{"formula": "CdMg₂O₂STeZn", "sg": "Pm", "xc": "r2SCAN", "cell volume (8 atoms) [Å³]": 151.2}
{"formula": "NbNi2Mg", "sg": "P4/mmm", "xc": "PBEsol", "cell volume (4 atoms) [Å³]": 58.69}
{"formula": "BeHg3SeTe3", "sg": "Amm2", "xc": "PBEsol", "cell volume [Å³]": 475.9, "number of atoms in the cell": 16}
{"formula": "GeO₈Si₂Sn", "sg": "Imm2", "xc": "PBEsol", "cell volume [Å³]": 224.1, "number of formula units Z": 2, "volume per atom [Å³]": 9.337}